When monoclinic As₂Te₃(100) covered by orthorhombic Sr₂Si(001) is calculated with r²SCAN+rVV10, the interfacial work of separation is 1.27 J/m^2, the shortest nearest-neighbor distance across the interface is 2.41 Å and the interface dipole (ID) is -1.81 eV.
We ran r²SCAN+rVV10 on cubic BAs(111)A covered by cubic BeS(111)B, lattice match 2 and found that its interfacial work of separation is 2.73 J/m^2, its distance between the closest film and substrate atoms is 1.99 Å and its interfacial dipole step Δ_dip is -0.79 eV.
We ran r²SCAN+rVV10 on Cmcm TiSi2(010) on Pcca BiGaO3(100) (remark: this method failed a lab check: work of separation) and found that its interfacial work of separation is 2.12 J/m^2.
We ran r²SCAN+rVV10 on orthorhombic CoB(110) covered by orthorhombic Cu₃Sn(001) and found that its interfacial work of separation is 2.90 J/m^2, its shortest nearest-neighbor distance across the interface is 2.07 Å and its contact potential difference V_CPD is -0.68 eV.
When cubic Mg₂Sn(110) covered by cubic InSb(110) is calculated with r²SCAN+rVV10, the interfacial work of separation is 1.18 J/m^2, the shortest nearest-neighbor distance across the interface is 2.87 Å and the interface dipole (ID) is 0.263 eV.
When cubic BaZrO₃(100) covered by tetragonal HgCdTe₂(001) [zincblende (100)] is calculated with r²SCAN+rVV10, the interfacial work of separation is 0.427 J/m^2, the shortest nearest-neighbor distance across the interface is 2.46 Å and the interface dipole (ID) is 0.614 eV.
We ran r²SCAN+rVV10 on I41/amd Sn(100) on P42/mnm MgF2(110) (remark: this method failed a lab check: work of separation) and found that its interfacial work of separation is 0.351 J/m^2.
When hexagonal Ni₃N(0001) covered by hexagonal Ta₂AlC(0001) is calculated with r²SCAN+rVV10, the interfacial work of separation is 5.83 J/m^2, the shortest nearest-neighbor distance across the interface is 2.05 Å and the contact potential difference V_CPD is -0.45 eV.
When the ζ-Fe2N-type W₂C(111)–Pd(111) interface is calculated with r²SCAN+rVV10, the interfacial work of separation is 3.98 J/m^2, the metal–substrate work of adhesion W_a (not exceeding 2σ_metal) is 3.78 J/m^2, the Young contact angle θ_Y is 0 deg and the interface spacing is 1.66 Å.
We ran r²SCAN+rVV10 on monoclinic Sc₂Si₂O₇(010) covered by hexagonal Tb(0001), lattice match 2 (remark: this method failed a lab check: work of separation) and found that its interfacial work of separation is 1.61 J/m^2.
When orthorhombic CaH₂(100) covered by cubic SrN₂O₆(100) is calculated with r²SCAN+rVV10, the interfacial work of separation is 0.49 J/m^2, the shortest nearest-neighbor distance across the interface is 2.38 Å and the interface dipole (ID) is 0.11 eV.
We ran r²SCAN+rVV10 on I4/mcm W5Si3(100) on P4/mmm BaNb7O9(001) and found that its interfacial work of separation is 1.55 J/m^2, its shortest nearest-neighbor distance across the interface is 1.95 Å and its contact potential difference V_CPD is 3.27 eV.
We ran r²SCAN+rVV10 on zinc-blende ZnTe(110) covered by orthorhombic Si₂CN₄(100) and found that its interfacial work of separation is 0.481 J/m^2, its shortest nearest-neighbor distance across the interface is 1.96 Å and its interface dipole (ID) is 1.11 eV.
When hexagonal Li₃As(0001) covered by fcc Pd(111) is calculated with r²SCAN+rVV10 (remark: this method failed a lab check: work of separation), the interfacial work of separation is 1.69 J/m^2.
When cubic SrTiO₃(100) covered by hexagonal WN(101̄2) is calculated with r²SCAN+rVV10 (remark: this method failed a lab check: work of separation), the interfacial work of separation is 2.95 J/m^2.
We ran r²SCAN+rVV10 on c-BN(110) covered by hexagonal TaS₂(0001) (remark: this method failed a lab check: work of separation) and found that its interfacial work of separation is 0.34 J/m^2.